r²SCAN predicts that LaRuPd2Al4 [R-3m] has a shortest Ru–Al bond length of 2.51 Å, a shortest Pd–Al bond length of 2.55 Å and a shortest La–Al bond length of 3.23 Å. r²SCAN+rVV10 gives a-In11Se82Sn7 (remark: a learned potential made the glass) a constant-volume specific heat (harmonic approximation, 500 K) of 0.287 J/(g K) and a constant-volume specific heat (harmonic approximation, 600 K) of 0.288 J/(g K).